DFT results

We ran harmonic phonons (r2SCAN, with PBEsol+U's Born charges) on Li13Ni6Ge5O21F3 [Cm] and found that its harmonic heat capacity at 298 K by r2SCAN is 907 J/(mol K), its highest phonon at Γ without the LO shift by r2SCAN is 720 cm⁻¹, its lowest optical phonon at Γ (negative if imaginary) by r2SCAN is 52 cm⁻¹, its zero-point energy by r2SCAN is 69.5 meV per atom, its top of the phonon spectrum by r2SCAN is 727 cm⁻¹ and its lowest phonon among the waves that double the cell (negative if imaginary) by r2SCAN is 27 cm⁻¹.
When Cu3MoAsSe3 [R3m] is calculated with r2SCAN, harmonic, at constant volume, the harmonic heat capacity at 298 K by r2SCAN is 187.2 J/(mol K).
We ran r2SCAN, harmonic, at constant volume on Ti2CN [R-3m] and found that its harmonic heat capacity at 298 K by r2SCAN is 70.4 J/(mol K).
When MgB [R-3m] is calculated with r2SCAN+rVV10, harmonic, at constant volume, the harmonic heat capacity at 298 K by r2SCAN is 35.2 J/(mol K).
We ran r2SCAN, harmonic, at constant volume on AgIn2AsTe2 [I-4m2] and found that its harmonic heat capacity at 298 K by r2SCAN is 145.2 J/(mol K).
We ran r2SCAN+rVV10, harmonic, at constant volume on Rb2TeSe4 [C2/m] and found that its harmonic heat capacity at 298 K by r2SCAN is 170.1 J/(mol K).
We ran r2SCAN+rVV10, harmonic, at constant volume on Ta2Se [P4/nmm] and found that its harmonic heat capacity at 298 K by r2SCAN is 71.7 J/(mol K).
We ran r2SCAN, harmonic, at constant volume on Fe3Ni13 [P4/mmm] and found that its harmonic heat capacity at 298 K by r2SCAN is 365 J/(mol K).
We ran r2SCAN+rVV10, harmonic, at constant volume on TaSe3 [P2_1/m] and found that its harmonic heat capacity at 298 K by r2SCAN is 94.4 J/(mol K).
We ran r2SCAN, harmonic, at constant volume on Sc2TiN2 [Immm] and found that its harmonic heat capacity at 298 K by r2SCAN is 98.5 J/(mol K).
We ran r2SCAN, harmonic, at constant volume on spinel CuCr2S4 and found that its harmonic heat capacity at 298 K by r2SCAN is 155.4 J/(mol K).
We ran r2SCAN, harmonic, at constant volume on Y3GaTe2 [C2/m] and found that its harmonic heat capacity at 298 K by r2SCAN is 144.6 J/(mol K).